Calculated properties

LDA gives VSiP in P4/nmm a unit-cell volume of 76.63 Å³ and a number of formula units Z of 2.

LDA predicts that Heusler LiNi2Ge in Fm-3m has a unit cell volume of 171.1 Å³ and a number of formula units Z of 4.

r2SCAN gives the Ti-Sn compound Ti<sub>3</sub>Sn in P4/mmm a cell volume of 71.71 Å³ and a number of formula units Z of 1.

HSE06 gives MgHgZnCdTe<sub>4</sub> in Cm a volume of the conventional unit cell of 533.4 Å³ and a number of atoms in the cell of 16.

r2SCAN+rVV10 predicts that Bi<sub>3</sub>SbTe<sub>6</sub> in R3m has a volume of the unit cell (hexagonal axes) of 1037 Å³ and a number of formula units Z of 3.

rVV10 gives HfPt<sub>4</sub>S<sub>2</sub>Se<sub>8</sub> in Cm a volume of the conventional unit cell (30 atoms) of 677.4 Å³.

r2SCAN predicts that NaLi<sub>4</sub>ReO<sub>6</sub> (sodium lithium rhenium oxide) in C2 has a volume of the unit cell (24 atoms) of 222.3 Å³.

r2SCAN gives CdIn<sub>2</sub>SiAs<sub>4</sub> in I-42m a unit-cell volume (Z = 2) of 418.8 Å³.

PBEsol gives Be2Zn2STe3 in Pm a cell volume V (8 atoms) of 181.5 Å³.

r2SCAN+rVV10 gives tetraberyllium boride in P4/nmm a conventional cell volume (10 atoms) of 78.40 Å³.

MACE-MPA-0 (machine-learned potential) gives lithium orthozirconate in Cmcm a conventional cell volume of 402.8 Å³ and a number of formula units Z of 4.

PET-OMat-S (machine-learned potential) predicts that La<sub>3</sub>Ta<sub>2</sub>N<sub>3</sub>O<sub>4</sub> in I-4m2 has a unit cell volume (Z = 2) of 344.3 Å³.

PBEsol predicts that kagome iron monogermanide has a unit cell volume of 82.73 Å³ and a number of formula units Z of 3.

r2SCAN gives Be<sub>4</sub>PbAs<sub>3</sub> (beryllium lead arsenide) in P4/mmm a unit-cell volume (Z = 1) of 134.2 Å³.

r2SCAN+rVV10 gives the Ba-Cd compound BaCd<sub>2</sub> in Fd-3m a unit-cell volume of 711.4 Å³ and a number of formula units Z of 8.

MACE-MPA-0 (machine-learned potential) predicts that Nb4Ir4Ga2BiSb in I-4 has a volume of the unit cell (24 atoms) of 476.4 Å³.

PBE gives MgInGaO4 in Imma a cell volume of 336.9 Å³ and a number of atoms in the cell of 28.

r2SCAN+D3(BJ) gives phosphorus nitride dichloride in Cmc2<sub>1</sub> a cell volume (16 atoms) of 360.5 Å³.

HSEsol gives skutterudite cobalt triarsenide in Im-3 a unit cell volume (Z = 8) of 530.6 Å³.

HSE12 predicts that the Gd-Ni-Sn compound GdNi<sub>4</sub>Sn in Cmmm (remark: doubtful) has a conventional cell volume of 194.9 Å³, a number of formula units Z of 2 and a volume per atom of 16.24 Å³.

r2SCAN gives Li<sub>2</sub>HgSiSe<sub>4</sub> in I-42m a cell volume V of 384.0 Å³, a number of atoms in the cell of 16 and a volume per atom of 24.00 Å³.

rVV10 gives Y4AsP2Se in P2/m a unit-cell volume (8 atoms) of 191.9 Å³.

r2SCAN+U gives Ca<sub>3</sub>FeScSi<sub>3</sub>O<sub>12</sub> in Ia-3 a conventional cell volume (160 atoms) of 1797 Å³.

r2SCAN+rVV10 predicts that zinc-blende SnGe has a unit cell volume of 227.2 Å³ and a number of formula units Z of 4.